Calculations on Ti2TaC3 (Immm) with HSE yield a volume of the unit cell of 124.1 Å³, a number of atoms in the cell of 12 and a volume per atom of 10.34 Å³.
Calculations on lithium beryllium phosphate (Pna2₁) with r²SCAN yield a volume of the unit cell (Z = 4) of 277.5 Å³.
With LDA, we obtain for Ga₂AlSbTe₃ (Cm) a volume of the unit cell (14 atoms) of 415.0 Å³.
With LDA, we obtain for ordered Si₀.₁₂₅Ge₀.₈₇₅ (Pmm2) a volume of the unit cell (8 atoms) of 172.1 Å³ and a volume per atom of 21.51 Å³.
With GGA-PBEsol, we obtain for CaMn₂Bi₂ (P-3m1) (remark: not the ground state) a volume of the unit cell (5 atoms) of 132.3 Å³.
With r2SCAN+rVV10, we obtain for Sc₇Au₂Te₂ (Imm2) a volume of the unit cell (Z = 2) of 501.8 Å³.
Calculations on WMnRh₆ (P4/mmm) with r²SCAN yield a volume of the unit cell (8 atoms) of 111.9 Å³.
With r²SCAN, we obtain for BaSr3Te4 (Pm-3m) a volume of the unit cell (8 atoms) of 316.0 Å³.